Computed values

According to r2SCAN, SnBa<sub>3</sub>Sb<sub>2</sub>O<sub>9</sub> (space group P-3m1) has an energy above hull (E<sub>hull</sub>) of 72 meV/atom, an E<sub>coh</sub> of 4.93 eV atom⁻¹, a Fermi-level density of states of 0.07 per eV per atom, a bare linear specific-heat coefficient γ<sub>b</sub> of 2.6 mJ/(mol K²), a calculated density of 6.84 g/cm3 and a formation enthalpy with spin-orbit coupling of -2.253 eV atom⁻¹.
At the r2SCAN, harmonic, at constant volume level, Mo<sub>2</sub>O<sub>3</sub> (space group R-3c) shows a C<sub>V</sub>(298 K) from r2SCAN harmonic phonons of 90.0 J/(mol K).
At the r2SCAN level, GaCu<sub>6</sub>Mn (space group P-6m2) shows an energy above hull (E<sub>hull</sub>) of 48 meV/atom, an E<sub>coh</sub> of 3.72 eV atom⁻¹, a Fermi-level density of states of 0.29 per eV per atom, a bare linear specific-heat coefficient γ<sub>b</sub> of 5.52 mJ/(mol K²) and a calculated density of 8.58 g/cm3.
According to PBEsol+DMFT, Mo4AuGeC2 (space group P-6m2) (-2.4% uniaxial strain along [11-20]) has an electronic specific-heat coefficient γ of 11.008 mJ/(mol K²).
At the r2SCAN+rVV10 level, PuAgKSeS<sub>2</sub> (space group P2<sub>1</sub>/m) shows an energy above hull (E<sub>hull</sub>) of 13 meV/atom, an E<sub>coh</sub> of 4.13 eV atom⁻¹, a Fermi-level density of states of 0.37 per eV per atom, a bare linear specific-heat coefficient γ<sub>b</sub> of 5.16 mJ/(mol K²), a calculated density of 5.69 g/cm3 and a formation enthalpy with spin-orbit coupling of -1.363 eV atom⁻¹.
According to r2SCAN, harmonic, Ru<sub>6</sub>WSc<sub>5</sub> (space group Cmmm) has a r2SCAN ratio of the top to the bottom of the first phonon gap (1 if gapless) of 1, an E<sub>ZPE</sub> (r2SCAN) of 35.5 meV/atom and a r²SCAN-calculated S<sub>vib</sub> at 298 K of 354 J/(mol K).
According to r2SCAN, PtNi<sub>8</sub>Sc<sub>3</sub> (space group R3m) has an energy above hull (E<sub>hull</sub>) of 3 meV/atom, an E<sub>coh</sub> of 5.07 eV atom⁻¹, a Fermi-level density of states of 0.69 per eV per atom, a bare linear specific-heat coefficient γ<sub>b</sub> of 19.6 mJ/(mol K²), a calculated density of 8.50 g/cm3 and a formation enthalpy with spin-orbit coupling of -0.488 eV atom⁻¹.
According to PBEsol+DMFT, GaNiLu<sub>2</sub> (space group P4/mmm) has an electronic specific-heat coefficient γ of 5.976 mJ/(mol K²).